Computed values

Within r²SCAN+rVV10, a HfSe3 (001)/ZnSiAs2 (100) stack is found to have a work of separation W_sep of 0.191 J/m², a shortest nearest-neighbour distance across the interface of 2.44 angstrom and an interfacial dipole of -0.167 eV.

a tetragonal PbTiO3 (100)/SrMg2Bi2 (0001) stack was studied in r²SCAN+rVV10, where its work of separation W_sep equals 1.36 J/m² and its shortest nearest-neighbour distance across the interface equals 2.03 angstrom.

a CsCl (110)/Ca2SnO4 (010) stack was studied in r²SCAN+rVV10, where its work of separation W_sep equals 0.960 J/m², its shortest nearest-neighbour distance across the interface equals 2.77 angstrom and its interfacial dipole equals -0.488 eV.

Within r²SCAN+rVV10, a Nb5Te4 (110)/Ru (10-10) stack is found to have a work of separation W_sep of 2.59 J/m², a shortest nearest-neighbour distance across the interface of 2.47 angstrom and a ΔΦ (film relative to the substrate) of -0.89 eV.

an YSi (010)/FeRh (110) stack was studied in r²SCAN+rVV10, where its work of separation W_sep equals 2.70 J/m², its shortest nearest-neighbour distance across the interface equals 2.60 angstrom and its ΔΦ (film relative to the substrate) equals -2.40 eV.

an InSb (111)A/ZnTiO3 (0001) stack was studied in r²SCAN+rVV10, where its work of separation W_sep equals 0.82 J/m² and its shortest nearest-neighbour distance across the interface equals 2.35 angstrom.

Within r²SCAN+rVV10, a SrF2 (111)/LaSeF (0001) stack is found to have a work of separation W_sep of 0.658 J/m², a shortest nearest-neighbour distance across the interface of 2.41 angstrom and an interfacial dipole of -0.688 eV.

an Al4C3 (0001)/ZnO (0001)B stack, fit 2 was studied in r²SCAN+rVV10, where its work of separation W_sep equals 2.50 J/m², its shortest nearest-neighbour distance across the interface equals 1.82 angstrom and its interfacial dipole equals -1.97 eV.

I4/mmm Sr4As2O(001) on Pnma GeSe(001) was studied in r²SCAN+rVV10, where its work of separation W_sep equals 0.863 J/m², its shortest nearest-neighbour distance across the interface equals 2.36 angstrom and its interfacial dipole equals -0.740 eV.

Within r²SCAN+rVV10, a HfB2 (10-11)/V2AlC (0001) stack is found to have a work of separation W_sep of 4.57 J/m², a shortest nearest-neighbour distance across the interface of 2.10 angstrom and a ΔΦ (film relative to the substrate) of -0.62 eV.

P4/nmm TaMoN(001) on P4/mmm NbRu(101) was studied in r²SCAN+rVV10, where its work of separation W_sep equals 3.65 J/m², its shortest nearest-neighbour distance across the interface equals 2.17 angstrom and its ΔΦ (film relative to the substrate) equals -1.79 eV.

Within r²SCAN+rVV10, a ZrSiO4 (100)/KAuO2 (011) stack is found to have a work of separation W_sep of 0.78 J/m², a shortest nearest-neighbour distance across the interface of 2.43 angstrom and an interfacial dipole of 1.74 eV.